DFT results

When monoclinic TaCoPd (C2/m, #12) is calculated with r²SCAN, the tantalum 5d density of states at the Fermi energy per eV per tantalum atom is 0.39, the cobalt 3d density of states at the Fermi energy per eV per cobalt atom is 0.25 and the palladium 4d density of states at the Fermi energy per eV per palladium atom is 0.10.
We ran r²SCAN on WCoP (P21/m) and found that its tungsten 5d density of states at the Fermi energy per eV per tungsten atom is 0.52, its cobalt 3d density of states at the Fermi energy per eV per cobalt atom is 0.53 and its phosphorus 3p density of states at the Fermi energy per eV per phosphorus atom is 0.057.
When orthorhombic Ta$_2$Ni$_3$B$_2$ (Cmmm, #65) is calculated with r²SCAN, the tantalum 5d density of states at the Fermi energy per eV per tantalum atom is 0.48, the nickel 3d density of states at the Fermi energy per eV per nickel atom is 0.54 and the boron 2p density of states at the Fermi energy per eV per boron atom is 0.069.
When monoclinic TlMn$_2$Se$_4$ (P2/m, #10) is calculated with r2SCAN+rVV10, the thallium 6s density of states at the Fermi energy per eV per thallium atom is 0.036, the thallium 6p density of states at the Fermi energy per eV per thallium atom is 0.19, the manganese 3d density of states at the Fermi energy per eV per manganese atom is 0.39 and the selenium 4p density of states at the Fermi energy per eV per selenium atom is 0.41.
When SrRhSi3 (I4mm) is calculated with r²SCAN, the strontium 4d density of states at the Fermi energy per eV per strontium atom is 0.24, the rhodium 4d density of states at the Fermi energy per eV per rhodium atom is 0.35 and the silicon 3p density of states at the Fermi energy per eV per silicon atom is 0.27.
When orthorhombic ZnMnSnS$_4$ (Imma, #74) is calculated with r²SCAN, the zinc 3d density of states at the Fermi energy per eV per zinc atom is 0.002, the manganese 3d density of states at the Fermi energy per eV per manganese atom is 0.11, the tin 5s density of states at the Fermi energy per eV per tin atom is 0.028, the tin 5p density of states at the Fermi energy per eV per tin atom is 0.003 and the sulfur 3p density of states at the Fermi energy per eV per sulfur atom is 0.057.
When tetragonal Cr$_2$Al (I4/mmm, #139) is calculated with r²SCAN, the chromium 3d density of states at the Fermi energy per eV per chromium atom is 0.11 and the aluminum 3p density of states at the Fermi energy per eV per aluminum atom is 0.015.
When tetragonal Pd$_4$CuGaP (P4/mmm, #123) is calculated with r²SCAN, the palladium 4d density of states at the Fermi energy per eV per palladium atom is 0.27, the copper 3d density of states at the Fermi energy per eV per copper atom is 0.091, the gallium 4s density of states at the Fermi energy per eV per gallium atom is 0.040, the gallium 4p density of states at the Fermi energy per eV per gallium atom is 0.41 and the phosphorus 3p density of states at the Fermi energy per eV per phosphorus atom is 0.42.
When monoclinic Ca$_2$MgZn$_2$ (C2/c, #15) is calculated with r²SCAN, the calcium 3d density of states at the Fermi energy per eV per calcium atom is 0.68 and the zinc 3d density of states at the Fermi energy per eV per zinc atom is 0.005.
We ran r²SCAN on tetragonal Ca$_2$Cu$_6$Sb$_5$ (I4/mmm, #139) and found that its calcium 3d density of states at the Fermi energy per eV per calcium atom is 0.14, its copper 3d density of states at the Fermi energy per eV per copper atom is 0.083, its antimony 5s density of states at the Fermi energy per eV per antimony atom is 0.026 and its antimony 5p density of states at the Fermi energy per eV per antimony atom is 0.31.
When orthorhombic Ba$_2$YbCu$_4$O$_8$ (Cmmm, #65) is calculated with r²SCAN, the barium 5d density of states at the Fermi energy per eV per barium atom is 0.012, the ytterbium 5d density of states at the Fermi energy per eV per ytterbium atom is 0.006, the ytterbium 4f density of states at the Fermi energy per eV per ytterbium atom is 0.084, the copper 3d density of states at the Fermi energy per eV per copper atom is 0.25 and the oxygen 2p density of states at the Fermi energy per eV per oxygen atom is 0.13.
When hexagonal PuPdGa (P6$_3$/mmc, #194) is calculated with r²SCAN, the plutonium 6d density of states at the Fermi energy per eV per plutonium atom is 0.27, the plutonium 5f density of states at the Fermi energy per eV per plutonium atom is 0.84, the palladium 4d density of states at the Fermi energy per eV per palladium atom is 0.13, the gallium 4s density of states at the Fermi energy per eV per gallium atom is 0.032 and the gallium 4p density of states at the Fermi energy per eV per gallium atom is 0.33.
When tetragonal CaLaSn$_6$ (P4/mmm, #123) is calculated with r²SCAN, the calcium 3d density of states at the Fermi energy per eV per calcium atom is 0.21, the lanthanum 5d density of states at the Fermi energy per eV per lanthanum atom is 0.43, the lanthanum 4f density of states at the Fermi energy per eV per lanthanum atom is 0.18, the tin 5s density of states at the Fermi energy per eV per tin atom is 0.068 and the tin 5p density of states at the Fermi energy per eV per tin atom is 0.36.
When orthorhombic CrNiIr$_2$ (Pmmm, #47) is calculated with r²SCAN, the chromium 3d density of states at the Fermi energy per eV per chromium atom is 0.88, the nickel 3d density of states at the Fermi energy per eV per nickel atom is 1.28 and the iridium 5d density of states at the Fermi energy per eV per iridium atom is 0.90.
We ran r2SCAN+rVV10 on cubic Ca$_4$Bi$_3$ (I$\bar{4}$3d, #220) and found that its calcium 3d density of states at the Fermi energy per eV per calcium atom is 0.32, its bismuth 6s density of states at the Fermi energy per eV per bismuth atom is 0.005 and its bismuth 6p density of states at the Fermi energy per eV per bismuth atom is 1.18.
We ran r²SCAN on rhombohedral Ti$_2$Se$_3$ (R$\bar{3}$c, #167) and found that its titanium 3d density of states at the Fermi energy per eV per titanium atom is 0.47 and its selenium 4p density of states at the Fermi energy per eV per selenium atom is 0.021.